First-principles data

Within AFQMC on cohesion (with the RPA's size correction), RbTlO2 (R-3m) is found to have an E_coh (AFQMC) of 3.34 eV per atom and a relative correlation contribution to the cohesive energy of 63 %. In the lab, Sc2O3 (Ia-3) shows a cohesive energy of 7.07 eV per atom (heats of formation). scandium(III) oxide (P-3m1) was studied in AFQMC on cohesion (with the RPA's size correction), where its E_coh (AFQMC) equals 6.97 eV per atom and its relative correlation contribution to the cohesive energy equals 31 %. BaBe2P2 (I4/mmm) was studied in AFQMC on cohesion (with the RPA's size correction), where its E_coh (AFQMC) equals 4.08 eV per atom and its relative correlation contribution to the cohesive energy equals 38 %. Within AFQMC on cohesion (with the RPA's size correction), Li2CaSiO4 (I-42m) is found to have an E_coh (AFQMC) of 5.56 eV per atom and a relative correlation contribution to the cohesive energy of 30 %. layered antiperovskite Li7O2Br3 (I4/mmm) was studied in AFQMC on cohesion (with the RPA's size correction), where its E_coh (AFQMC) equals 3.68 eV per atom and its relative correlation contribution to the cohesive energy equals 32 %.